First-principles data

SrZn2O3 in Immm, No. 71 by DFT (r2SCAN) → total magnetic moment 0.00 μB/formula unit